Simulation summary

| crystal | space group | method | remark | result |
|---|---|---|---|---|
| BaSrTc<sub>2</sub>O<sub>6</sub> | Fm-3m, No. 225 | hybrid DFT (HSE06) | - | magnetic moment 0.00 μB/formula unit |
| Cu<sub>2</sub>MnSnOSe<sub>3</sub> | Cm, No. 8 | PBEsol+SOC | another spin order may be lower | total spin moment 4.94 μB/formula unit |
| ZrFe<sub>5</sub>O<sub>3</sub> | P31m, No. 157 | DFT-PBEsol | another spin order may be lower | net magnetic moment 14.18 μB per formula unit |
| Ni<sub>3</sub>V<sub>2</sub>O<sub>8</sub> | Cmce, No. 64 | HSEsol | - | magnetic moment per formula unit 2.00 μB |
| Ba3Ni2O6 | I4/mmm | DFT-PBEsol | other calculations of this phase find no net moment | magnetic moment 1.76 μB/formula unit |
| Fe<sub>3</sub>O<sub>2</sub>Br<sub>5</sub> | Cm, No. 8 | r2SCAN+U+rVV10 | - | total magnetic moment per formula unit 0.00 μB |
| NaLiV<sub>2</sub>Mo<sub>2</sub>O<sub>12</sub> | R3, No. 146 | r2SCAN+rVV10 | - | net moment 0.00 μB/formula unit |
| TlIn2GaTe4 | I222 | r2SCAN+rVV10 | - | total magnetic moment 0.00 μB/formula unit |